| Compound | Symmetry | Functional | Remark | Result |
|---|---|---|---|---|
| Li2SiF6 | P-31m | SCAN | doubtful | hole mass (harmonic mean over directions) 6.451 m_e |
| CdS (110) [F-43m] with a Nb4O5 (100) [P4_2/nmc] overlayer | - | r²SCAN+rVV10 with HSE06 band edges | this method failed a lab check: a barrier's change between two metals on one substrate | electron barrier 0.0156 eV; hole barrier 2.09 eV |
| ordered Mg0.5Cd0.25Zn0.25Te | P-4m2 | DFT (PBEsol) | - | bulk modulus 41 GPa |
| Tl4Ba3O9 | R3 | r2SCAN meta-GGA | - | energy above hull 57 meV/atom; cohesive energy 4.07 eV/atom; density 8.39 g/cm³; formation energy with spin-orbit coupling -1.547 eV/atom |